First-principles data

Within r²SCAN, Ba5Zn2(BO3)4F2 [C2/c] (remark: without LO-TO splitting) is found to have a maximum zone-center phonon frequency (no LO-TO splitting) of 1346 cm-1.
AgIr7 [P4/mmm] was studied in r²SCAN (remark: without LO-TO splitting), where its maximum zone-center phonon frequency (no LO-TO splitting) equals 203 cm-1.